Computed values

formula, symmetry, case, functional, result
monoclinic NbTaTi₃, C2/m, -, r2SCAN, nearest neighbours (Ti–Nb) 2.76 Å; nearest neighbours (Ti–Ti) 2.79 Å; nearest neighbours (Ta–Nb) 2.80 Å
rhombohedral Zn₈Cu₆Si, R3̄, -, r2SCAN, states at the Fermi level 0.25 per eV per atom
FeRh2Se4, C2/m, -, r2SCAN, mean Bader charge (Fe) 0.98 e; mean Bader charge (Rh) 0.31 e; mean Bader charge (Se) -0.40 e
tetragonal InAuY₂, P4/mmm, -, r2SCAN, reflectance (450 nm) 49 %; reflectance (550 nm) 52 %; reflectance (633 nm) 53 %; reflectance (650 nm) 54 %
cubic Pd₂₁Mg₂P₆, Fm3̄m, -, r2SCAN, interband ε2 (3 eV) 9.0; interband ε2 (5 eV) 6.0
triclinic TaLa₃O₇, P1̄, -, r2SCAN, strongest infrared line 201 cm-1; strongest infrared line's intensity 1862 km/mol; total infrared intensity 13249 km/mol; highest polar longitudinal frequency 670 cm-1
hexagonal Cu₃Ir, P6₃/mmc, -, HSE06, calculated band gap 0.0 eV
matlockite-type BaBrF, -, at a temperature of 300 K, r²SCAN+rVV10, lattice thermal conductivity 3.0 W/(m K); isotopically pure lattice thermal conductivity 3.0 W/(m K); lattice thermal conductivity in 100 nm grains 2.4 W/(m K); lattice thermal diffusivity 1.9 mm²/s; isochoric heat capacity 1.59 MJ/(m³ K); heat capacity weighted anharmonic linewidth percent of frequency 2.0